Y3TiO6 (P-62m); r2SCAN+rVV10 (remark: another spin order may be lower); total spin moment 0.86 μB per formula unit
CrCu<sub>3</sub> (Pm-3m, no. 221); optB86b-vdW; net magnetic moment 0.00 μB per formula unit